Sr2CaSe3 in P-3m1 | GGA-PBEsol | heat capacity at constant pressure at 300 K: 147.42 J/(mol K) | entropy at 298.15 K: 233.40 J/(mol K) | long-wavelength refractive index (mean over directions): 2.359 | birefringence (extraordinary less ordinary index): 0.004
Sc₄Pd₂AgIn in R3̄m, rhombohedral | r²SCAN | energy above hull: 44 meV/atom | cohesive energy: 4.33 eV/atom | states at Fermi level: 0.62 per eV per atom | unenhanced Sommerfeld coefficient: 11.60 mJ/(mol K²) | density: 6.56 g/cm³
CaLaNi₈B₂ in P6/mmm, hexagonal | r²SCAN | energy above hull: 0.0 meV/atom | cohesive energy: 5.01 eV/atom | states at Fermi level: 0.30 per eV per atom | unenhanced Sommerfeld coefficient: 8.4 mJ/(mol K²) | density: 7.45 g/cm³
Co₂B in I4/mcm, tetragonal | r²SCAN | isochoric heat capacity (50 K): 5.4 J/(mol K) | isochoric heat capacity (100 K): 24.0 J/(mol K) | isochoric heat capacity (200 K): 49.5 J/(mol K) | isochoric heat capacity (298 K): 60.9 J/(mol K) | isochoric heat capacity (600 K): 70.8 J/(mol K) | isochoric heat capacity (1000 K): 73.2 J/(mol K) [experiment: heat capacity = 58.98 J/(mol K) (298 K)]
Ti4CuZn in P4/mmm | r²SCAN | energy above hull: 1 meV/atom | cohesive energy: 4.16 eV/atom | states at Fermi level: 0.70 per eV per atom | unenhanced Sommerfeld coefficient: 9.84 mJ/(mol K²) | density: 5.67 g/cm³
SrRhPd₂Ga₄ in R3̄m, rhombohedral | r²SCAN | energy above hull: 71 meV/atom | cohesive energy: 3.99 eV/atom | states at Fermi level: 0.41 per eV per atom | unenhanced Sommerfeld coefficient: 7.84 mJ/(mol K²) | density: 7.70 g/cm³
TiVC in P4/nmm, tetragonal | PBEsol+DMFT | electronic heat capacity coefficient γ: 7.737 mJ/(mol K²)
Ba₂AgGa₃Ge₄ in P4̄m2, tetragonal | r²SCAN | energy above hull: 62 meV/atom | cohesive energy: 3.50 eV/atom | states at Fermi level: 0.35 per eV per atom | unenhanced Sommerfeld coefficient: 8.2 mJ/(mol K²) | density: 6.41 g/cm³
La2YZnO in P4/mmm | r²SCAN | energy above hull: 106 meV/atom | cohesive energy: 4.59 eV/atom | states at Fermi level: 0.71 per eV per atom | unenhanced Sommerfeld coefficient: 8.40 mJ/(mol K²) | density: 6.21 g/cm³
Sr₃Mn₂RuO₉ in P3̄m1, trigonal | r²SCAN+U | energy above hull: 11 meV/atom | states at Fermi level: 0.09 per eV per atom | unenhanced Sommerfeld coefficient: 3.3 mJ/(mol K²) | density: 5.87 g/cm³
SrCuTeO₆ in P312, trigonal | PBEsol+DMFT | electronic heat capacity coefficient γ: 13.815 mJ/(mol K²)
RbSb2 in C2/m | r²SCAN+rVV10 | vibrational entropy (50 K): 37.8 J/(mol K) | vibrational entropy (100 K): 76.5 J/(mol K) | vibrational entropy (200 K): 123.9 J/(mol K) | vibrational entropy (298 K): 153.0 J/(mol K) | vibrational entropy (600 K): 204.6 J/(mol K) | vibrational entropy (1000 K): 242.7 J/(mol K)
SrPdSi in P2₁3, cubic | r²SCAN | energy above hull: 0.0 meV/atom | cohesive energy: 4.33 eV/atom | states at Fermi level: 0.20 per eV per atom | unenhanced Sommerfeld coefficient: 1.41 mJ/(mol K²) | density: 5.31 g/cm³
TiSn(PO₄)₂ in P2₁/m, monoclinic | r²SCAN | vibrational entropy (50 K): 18 J/(mol K) | vibrational entropy (100 K): 55 J/(mol K) | vibrational entropy (200 K): 136 J/(mol K) | vibrational entropy (298 K): 205 J/(mol K) | vibrational entropy (600 K): 367 J/(mol K) | vibrational entropy (1000 K): 506 J/(mol K)
ScFeCo₄ in F4̄3m, cubic | r²SCAN | energy above hull: 69 meV/atom | cohesive energy: 4.74 eV/atom | states at Fermi level: 0.93 per eV per atom | unenhanced Sommerfeld coefficient: 13.14 mJ/(mol K²) | density: 7.37 g/cm³
CaSc₃Al₈ in R3m, rhombohedral | r²SCAN | energy above hull: 28 meV/atom | cohesive energy: 4.04 eV/atom | states at Fermi level: 0.66 per eV per atom | unenhanced Sommerfeld coefficient: 18.7 mJ/(mol K²) | density: 2.89 g/cm³